Simulation summary

Rh2Cl2IBr3 (P1) / rVV10 / cell volume (8 atoms): 212.9 Å³ / volume per atom: 26.61 Å³
NiLaBaO4 (I4mm) / r2SCAN+rVV10 / cell volume V (Z = 2): 190.8 Å³
AlGa5Sb4As2 (C2) / MACE-MPA-0+D3(BJ) (machine-learned potential) / cell volume V (24 atoms): 637.6 Å³ / volume per atom: 26.57 Å³
NbCrN2 (P-6m2) / DFT (PBEsol) / conventional cell volume: 37.49 Å³ / number of atoms in the cell: 4
Ti3MoCN3 (Amm2) / DFT (PBEsol) / volume of the unit cell (Z = 2): 153.0 Å³
Co2La2Si2C (C2/m) / DFT (r2SCAN) / unit cell volume: 248.2 Å³ / number of formula units Z: 2 / volume per atom: 17.73 Å³
RbCs2Bi (Fm-3m) / hybrid DFT (HSE06) / volume of the conventional unit cell: 814.0 Å³ / number of atoms in the cell: 16 / volume per atom: 50.87 Å³
SrCO3 (R32) / DFT (PBEsol) / unit cell volume (hexagonal axes, 15 atoms): 214.2 Å³
ZrZn3Cs2F12 (R-3m) / DFT (r2SCAN) / unit-cell volume (hexagonal axes): 916.2 Å³ / number of atoms in the cell: 54
B2 HgNd / LDA+U (remark: doubtful: the run may have ended in a false, metastable or unconverged electronic or spin state) / unit cell volume (2 atoms): 55.81 Å³
TaCsO3 (Pm-3m) / DFT (r2SCAN) / volume of the unit cell (5 atoms): 69.43 Å³ / volume per atom: 13.89 Å³
W (Pm-3n) / EAM (force field) / volume of the conventional unit cell (8 atoms): 122.0 Å³
Co6BaAs4 (I4/mmm) / SevenNet-0 (machine-learned potential) / unit cell volume: 356.2 Å³ / number of atoms in the cell: 22
AgGa (Pm-3m) / DFT (LDA) / cell volume V: 32.42 Å³ / number of atoms in the cell: 2 / volume per atom: 16.21 Å³
Ni3VSi8 (Cmmm) / RPBE / volume of the conventional unit cell: 343.1 Å³ / number of atoms in the cell: 24
AlGaAg2O4 (P-3m1) / SevenNet-l3i5 (machine-learned potential) / unit cell volume: 95.65 Å³ / number of atoms in the cell: 8